{"compound": "cubic tantalum nitride (100) on rhombohedral bismuth (0001)", "method": "r2SCAN+rVV10", "ideal work of separation (W_sep) [J m-2]": 0.84, "shortest interatomic distance across the interface [angstrom]": 2.93, "contact potential [eV]": -1.06}
{"compound": "tetragonal hafnium dihydride (101) on cubic sodium telluride (111)", "method": "r2SCAN+rVV10", "remark": "this method failed a lab check: work of separation", "ideal work of separation (W_sep) [J m-2]": 0.39}
{"compound": "cubic ruthenium disulfide (100) on cubic potassium magnesium fluoride (100)", "method": "r2SCAN+rVV10", "ideal work of separation (W_sep) [J m-2]": 0.613, "shortest interatomic distance across the interface [angstrom]": 2.65, "interface dipole [eV]": -0.184}
{"compound": "I4/mmm BaO2(001) on Fm-3m BaO(100)", "method": "r2SCAN+rVV10", "ideal work of separation (W_sep) [J m-2]": 0.952, "shortest interatomic distance across the interface [angstrom]": 2.51, "interface dipole [eV]": 0.907}
{"compound": "RuAl(110) on LaScO3(100) (orthorhombic perovskite structure)", "method": "r2SCAN+rVV10", "remark": "this method failed a lab check: a work of adhesion's change between two substrates", "separation work [J m-2]": 1.44, "W_adh (upper limit 2 × metal surface energy) [J m-2]": 1.44, "contact angle [deg]": 118}
{"compound": "Fm-3m Al(100) on Cmcm InBr(010), fit 2", "method": "r2SCAN+rVV10", "remark": "this method failed a lab check: work of separation", "ideal work of separation (W_sep) [J m-2]": 0.461}
{"compound": "lanthanum (001) deposited on zirconium nitride (001)", "method": "r2SCAN+rVV10", "separation work [J m-2]": 1.82, "W_adh (upper limit 2 × metal surface energy) [J m-2]": 1.68, "contact angle [deg]": 0, "equilibrium interfacial distance d_0 [angstrom]": 2.65}
{"compound": "cubic niobium (100) on tetragonal zirconia (001)", "method": "r2SCAN+rVV10", "remark": "this method failed a lab check: work of separation", "ideal work of separation (W_sep) [J m-2]": 2.35}